{"compound": "TiP-type hafnium phosphide", "method": "r2SCAN", "electrical resistivity along the a axis at 300 K [μΩ cm]": 24, "ρ (I ∥ c) at 300 K [μΩ cm]": 42}
{"compound": "epsilon-nickel nitride", "method": "r2SCAN", "electrical resistivity along the a axis at 300 K [μΩ cm]": 43, "ρ (I ∥ c) at 300 K [μΩ cm]": 17, "observed": "Ni3N (hexagonal, P6322): resistivity = 75 μΩ cm"}
{"compound": "Ti3 W1", "space_group": "Cmcm, #63", "method": "PBEsol + spin-orbit coupling", "electrical resistivity along the a axis at 300 K [μΩ cm]": 120, "b-axis resistivity at 300 K [μΩ cm]": 120, "ρ (I ∥ c) at 300 K [μΩ cm]": 120}
{"compound": "C1 Cd1 Ti2", "space_group": "P6₃/mmc, #194", "method": "r2SCAN", "electrical resistivity along the a axis at 300 K [μΩ cm]": 12, "ρ (I ∥ c) at 300 K [μΩ cm]": 64}
{"compound": "Ge5 Rh9 Y4", "space_group": "R-3m, #166", "method": "r2SCAN", "electrical resistivity along the a axis at 300 K [μΩ cm]": 110, "ρ (I ∥ c) at 300 K [μΩ cm]": 23}
{"compound": "CrB-type YGe", "method": "r2SCAN", "electrical resistivity along the a axis at 300 K [μΩ cm]": 93, "b-axis resistivity at 300 K [μΩ cm]": 42, "ρ (I ∥ c) at 300 K [μΩ cm]": 14, "observed": "resistivity = 79 μΩ cm (298 K)"}
{"compound": "SrGa2", "space_group": "P6/mmm", "method": "r2SCAN", "electrical resistivity along the a axis at 300 K [μΩ cm]": 22, "ρ (I ∥ c) at 300 K [μΩ cm]": 54}
{"compound": "CoGe2", "space_group": "Cmce", "method": "r2SCAN", "electrical resistivity along the a axis at 300 K [μΩ cm]": 95, "b-axis resistivity at 300 K [μΩ cm]": 13, "ρ (I ∥ c) at 300 K [μΩ cm]": 13, "observed": "CoGe2 (phase not stated): resistivity = 35 μΩ cm"}
{"compound": "hexagonal MnPtGa", "method": "PBEsol", "electrical resistivity along the a axis at 300 K [μΩ cm]": 13, "ρ (I ∥ c) at 300 K [μΩ cm]": 16}